r2SCAN meta-GGA gives TaCoNi4 in F-43m a DOS at the Fermi level (SOC included) of 0.53 per eV per atom and an atomisation energy per atom including spin-orbit effects of 5.24 eV per atom.
r2SCAN meta-GGA predicts that YMg2Ir in Cmcm has a DOS at the Fermi level (SOC included) of 0.56 per eV per atom and an atomisation energy per atom including spin-orbit effects of 3.97 eV per atom.
r2SCAN meta-GGA gives PtRuNiTa in Pmmm a DOS at the Fermi level (SOC included) of 0.37 per eV per atom and an atomisation energy per atom including spin-orbit effects of 6.34 eV per atom.
r2SCAN meta-GGA predicts that OsRuBa₂O₆ in R3̄m has a DOS at the Fermi level (SOC included) of 0.31 per eV per atom.
r2SCAN+rVV10 predicts that BaLi₂Sb₂ in I4/mmm has a DOS at the Fermi level (SOC included) of 0.014 per eV per atom.
r2SCAN meta-GGA gives Ti5NbSn2 in I4/mmm a DOS at the Fermi level (SOC included) of 0.76 per eV per atom.
r2SCAN meta-GGA predicts that MgIrP in P-62m has a DOS at the Fermi level (SOC included) of 0.19 per eV per atom and an atomisation energy per atom including spin-orbit effects of 4.51 eV per atom.
r2SCAN meta-GGA predicts that Ta2CrCo3 in R-3m has a DOS at the Fermi level (SOC included) of 0.83 per eV per atom and an atomisation energy per atom including spin-orbit effects of 5.46 eV per atom.
r2SCAN meta-GGA gives Rh₂Sc₇Te₂ in Imm2 a DOS at the Fermi level (SOC included) of 0.74 per eV per atom.
r2SCAN meta-GGA gives Al₇Ir₅Ca₆ in P6₃/mcm a DOS at the Fermi level (SOC included) of 0.57 per eV per atom and an atomisation energy per atom including spin-orbit effects of 4.58 eV per atom.
r2SCAN meta-GGA predicts that BiAg₄F₈ in R3̄m has a DOS at the Fermi level (SOC included) of 0.42 per eV per atom.
r2SCAN meta-GGA gives AuAg₃La₄ in P4/mmm a DOS at the Fermi level (SOC included) of 0.75 per eV per atom.
r2SCAN+rVV10 predicts that Bi₃Ca₁₀Sb₃ in P6̄2m has a DOS at the Fermi level (SOC included) of 0.09 per eV per atom.
r2SCAN meta-GGA gives Sn₄Ba₃Ge₂ in C2/m a DOS at the Fermi level (SOC included) of 0.03 per eV per atom.
r2SCAN meta-GGA predicts that Ti5WC6 in C2/m has a DOS at the Fermi level (SOC included) of 0.29 per eV per atom and an atomisation energy per atom including spin-orbit effects of 7.24 eV per atom.
r2SCAN meta-GGA predicts that AmRb₄O₄ in C2/m has a DOS at the Fermi level (SOC included) of 0.05 per eV per atom.
r2SCAN meta-GGA predicts that Pt₉Zr₂Ge in P4/mmm has a DOS at the Fermi level (SOC included) of 0.21 per eV per atom.
r2SCAN meta-GGA gives AuAg₄Mg in C2/m a DOS at the Fermi level (SOC included) of 0.27 per eV per atom.
r2SCAN meta-GGA gives La2Zn3Sn6 in Cmcm a DOS at the Fermi level (SOC included) of 0.22 per eV per atom.
r2SCAN meta-GGA gives ZrHfAs₂Se₂ in Imm2 a DOS at the Fermi level (SOC included) of 0.12 per eV per atom.
r2SCAN meta-GGA gives Sr4IrAg in C2/c a DOS at the Fermi level (SOC included) of 0.58 per eV per atom.
r2SCAN meta-GGA gives OsScCaO₆ in P3̄1c a DOS at the Fermi level (SOC included) of 0.33 per eV per atom and an atomisation energy per atom including spin-orbit effects of 5.77 eV per atom.
r2SCAN+rVV10 gives Pt₃IrLa₈Te₄ in R3̄m a DOS at the Fermi level (SOC included) of 0.58 per eV per atom.
r2SCAN meta-GGA gives AlTiIr₂ in P4/mmm a DOS at the Fermi level (SOC included) of 0.43 per eV per atom and an atomisation energy per atom including spin-orbit effects of 6.26 eV per atom.